Co4 Ga1 Ge3 (space group R3, #146) by r2SCAN, harmonic, at constant volume => constant-volume heat capacity at 298 K (r2SCAN, harmonic approximation) 184.0 J/(mol K)
Ge1 Sc1 Si1 (space group Cmcm, #63) by r2SCAN, harmonic, at constant volume => constant-volume heat capacity at 298 K (r2SCAN, harmonic approximation) 67.8 J/(mol K)
As1 Os1 P1 (space group Pmn21, #31) by r2SCAN, harmonic, at constant volume => constant-volume heat capacity at 298 K (r2SCAN, harmonic approximation) 65.4 J/(mol K)
Ti2CSb (space group P63/mmc) by r2SCAN, harmonic, at constant volume => constant-volume heat capacity at 298 K (r2SCAN, harmonic approximation) 82.8 J/(mol K)
C12 Hf19 Te5 (space group P-62m, #189) by r2SCAN, harmonic, at constant volume => constant-volume heat capacity at 298 K (r2SCAN, harmonic approximation) 745 J/(mol K)
Al5 Sb3 Te3 (space group Pmm2, #25) by r2SCAN+rVV10, harmonic, at constant volume => constant-volume heat capacity at 298 K (r2SCAN, harmonic approximation) 251 J/(mol K)
Ge3 Mo2 Ti3 (space group P63/mcm, #193) by r2SCAN, harmonic, at constant volume => constant-volume heat capacity at 298 K (r2SCAN, harmonic approximation) 183.2 J/(mol K)
Cd3InAlO6 (space group R3m) by r2SCAN, harmonic, at constant volume => constant-volume heat capacity at 298 K (r2SCAN, harmonic approximation) 219 J/(mol K)
Ca1 Pd5 (space group P6/mmm, #191) by r2SCAN, harmonic, at constant volume => constant-volume heat capacity at 298 K (r2SCAN, harmonic approximation) 143.4 J/(mol K)
Al1 In1 O4 Zn1 (space group Cmcm, #63) by r2SCAN, harmonic, at constant volume => constant-volume heat capacity at 298 K (r2SCAN, harmonic approximation) 128.8 J/(mol K)
Pt8In2P (space group P4/mmm) by r2SCAN, harmonic, at constant volume => constant-volume heat capacity at 298 K (r2SCAN, harmonic approximation) 264 J/(mol K)
Cr1 N2 Zn1 (space group Pna21, #33) by r2SCAN, harmonic, at constant volume => constant-volume heat capacity at 298 K (r2SCAN, harmonic approximation) 74.4 J/(mol K)
O3 Si1 Zn1 (space group R3c, #161) by r2SCAN, harmonic, at constant volume => constant-volume heat capacity at 298 K (r2SCAN, harmonic approximation) 84.5 J/(mol K); vs experiment: O3 Si1 Zn1 (monoclinic, C2/c): heat capacity = 84.8 J/(mol K) (298 K)
Ir1 Nd1 Zr1 (space group Pnma, #62) by r2SCAN, harmonic, at constant volume => constant-volume heat capacity at 298 K (r2SCAN, harmonic approximation) 72.6 J/(mol K)
Ag1 S2 Y1 (space group P-3m1, #164), element: Ag by r2SCAN+rVV10, harmonic, at constant volume => constant-volume heat capacity at 298 K (r2SCAN, harmonic approximation) 93.6 J/(mol K)
Hg1 Sb2 (space group P-3m1, #164) by r2SCAN, harmonic, at constant volume => constant-volume heat capacity at 298 K (r2SCAN, harmonic approximation) 73.8 J/(mol K)
Ga2 Mo1 O6 (space group P42/mnm, #136) by r2SCAN, harmonic, at constant volume => constant-volume heat capacity at 298 K (r2SCAN, harmonic approximation) 167.4 J/(mol K)
Cd1 Pd1 (space group P4/mmm, #123) by r2SCAN, harmonic, at constant volume => constant-volume heat capacity at 298 K (r2SCAN, harmonic approximation) 48.4 J/(mol K)
Ge1 Mn6 N2 Zn1 (space group P4/mmm, #123) by r2SCAN, harmonic, at constant volume => constant-volume heat capacity at 298 K (r2SCAN, harmonic approximation) 216 J/(mol K)
Ca3Ga4 (space group Immm) by r2SCAN, harmonic, at constant volume => constant-volume heat capacity at 298 K (r2SCAN, harmonic approximation) 168.0 J/(mol K)
As3 Se1 Zr2 (space group P4mm, #99) by r2SCAN, harmonic, at constant volume => constant-volume heat capacity at 298 K (r2SCAN, harmonic approximation) 141.6 J/(mol K)
Ba2 Bi1 F2 (space group I4/mmm, #139) by r2SCAN+rVV10, harmonic, at constant volume => constant-volume heat capacity at 298 K (r2SCAN, harmonic approximation) 118.5 J/(mol K)
Si1 Ti2 (space group I4/mcm, #140) by r2SCAN, harmonic, at constant volume => constant-volume heat capacity at 298 K (r2SCAN, harmonic approximation) 64.5 J/(mol K)
Al3 La1 Ni2 (space group P6/mmm, #191), element: Ni by r2SCAN, harmonic, at constant volume => constant-volume heat capacity at 298 K (r2SCAN, harmonic approximation) 137.4 J/(mol K)
I1 La1 S1 (space group Pbca, #61) by r2SCAN+rVV10, harmonic, at constant volume => constant-volume heat capacity at 298 K (r2SCAN, harmonic approximation) 71.4 J/(mol K)
ordered Mg0.2Zn0.8Se (space group P3m1, #156) by r2SCAN, harmonic, at constant volume => constant-volume heat capacity at 298 K (r2SCAN, harmonic approximation) 47.0 J/(mol K)
LuHf2Pt3Sn2Bi (space group C2221) by r2SCAN, harmonic, at constant volume => constant-volume heat capacity at 298 K (r2SCAN, harmonic approximation) 216.9 J/(mol K)
Ge1 K1 S3 Y1 (space group Pnma, #62) by r2SCAN+rVV10, harmonic, at constant volume => constant-volume heat capacity at 298 K (r2SCAN, harmonic approximation) 139.8 J/(mol K)
Sn3 Te4 (space group R-3m, #166) by r2SCAN+rVV10, harmonic, at constant volume => constant-volume heat capacity at 298 K (r2SCAN, harmonic approximation) 171.5 J/(mol K)
Fe2 Ir2 Si1 Ti2 Zn1 (space group P-4m2, #115) by r2SCAN, harmonic, at constant volume => constant-volume heat capacity at 298 K (r2SCAN, harmonic approximation) 179.2 J/(mol K)
Cs2Nd2(SeO3)(TeO3)I4 (space group Pm) by r2SCAN, harmonic, at constant volume => constant-volume heat capacity at 298 K (r2SCAN, harmonic approximation) 346 J/(mol K)
Cu3 Ni1 (space group Pm-3m, #221) by r2SCAN, harmonic, at constant volume => constant-volume heat capacity at 298 K (r2SCAN, harmonic approximation) 92.8 J/(mol K)